Q: What does DFT-r2SCAN give for Al2 Co1 Pd6 (No. 69) (remark: not the ground state)?
A: The density is 9.757 g/cm³, the mean distance to the nearest neighbour is 2.556 Å, the lattice constant a is 4.050 Å, the lattice constant b is 10.38 Å, the lattice constant c is 12.17 Å and the mean distance from the Co site to its 12 nearest neighbours is 2.666 Å.

Task: estimate the DFT-r2SCAN result for Ag1 Cu2 In4 (No. 166).
Answer: density 7.943 g/cm³, mean distance to the nearest neighbour 2.674 Å, lattice constant a 4.323 Å, lattice constant c 26.90 Å and mean distance from the Cu site to its 8 nearest neighbours 2.702 Å

Task: estimate the r2SCAN+rVV10 result for zinc tungsten gallium oxide glass (W/(Zn+W+Ga) = 0.17, Ga/(Zn+W+Ga) = 0.14) (remark: a learned potential made the glass).
Answer: density 5.88 g/cm³

Task: estimate the DFT-r2SCAN result for Ba4 Bi4 Cu1 In1 (No. 23).
Answer: density 6.66 g/cm³, energy above competing phases 46 meV/atom and cohesive energy 3.23 eV/atom